Calculated properties

TcFr$_4$O$_5$ (I4); r²SCAN; magnetic moment 1.0 μB per formula unit
GeSbBr$_8$ (R$\bar{3}$m); r²SCAN+rVV10; magnetic moment 0.00 μB per formula unit
BaSrMnO4 (I4mm); HISS; magnetic moment 0.00 μB per formula unit
La$_2$S$_3$ (Cmcm); r²SCAN+rVV10; magnetic moment 0.00 μB per formula unit
hexagonal Al$_3$Pu (P6$_3$/mmc); r²SCAN; magnetic moment 0.00 μB per formula unit
Ni$_2$CuS$_4$ (Fd$\bar{3}$m); PBE; magnetic moment 0.00 μB per formula unit
Nd2CuGa3 (Imm2); PBEsol (remark: 4f moments left out); magnetic moment 0.00 μB per formula unit
VMg$_2$O$_3$ (Immm); r²SCAN+U; magnetic moment 0.00 μB per formula unit
NiMnPd$_6$S$_8$ (P2/m); r²SCAN (remark: another spin order may be lower); magnetic moment 4.02 μB per formula unit
Zr$_2$SrRaO$_6$ (P4/mmm); r²SCAN+rVV10; magnetic moment 0.00 μB per formula unit
HfS$_2$ (R$\bar{3}$m); r²SCAN+D4; magnetic moment 0.00 μB per formula unit
GaTaO4 (Cmmm); r²SCAN; magnetic moment 0.00 μB per formula unit
Ru2P2Se (P-3m1); r²SCAN+rVV10; magnetic moment 0.00 μB per formula unit
Sn$_2$Bi$_2$Te$_5$ (P3m1); r²SCAN+rVV10; magnetic moment 0.00 μB per formula unit
Ni$_3$CoB$_2$ (Fmm2); PBEsol (remark: other calculations of this phase find no net moment); magnetic moment 0.77 μB per formula unit
Li$_2$CsSb (Fm$\bar{3}$m); HSE06; magnetic moment 0.00 μB per formula unit
Mg4CuO5 (R-3m); PBE (remark: another spin order may be lower); magnetic moment 1.0 μB per formula unit
Ag2PtZrO5 (Cmcm); r²SCAN; magnetic moment 0.00 μB per formula unit
Pd$_5$VTe (P4/mmm); r²SCAN; magnetic moment 0.00 μB per formula unit
IrSr$_3$Ba (Cmc2$_1$); r²SCAN+rVV10; magnetic moment 0.29 μB per formula unit
CrB-type ScSi; revTPSS; magnetic moment 0.00 μB per formula unit
Hf$_{20}$SrSe$_{12}$ (P2/m); r²SCAN; magnetic moment 0.00 μB per formula unit
HgMn$_5$S$_4$Se$_2$ (P3m1); PBEsol (remark: another spin order may be lower); magnetic moment 24.62 μB per formula unit
U$_3$As$_4$ (I$\bar{4}$3d); BLYP; magnetic moment 5.98 μB per formula unit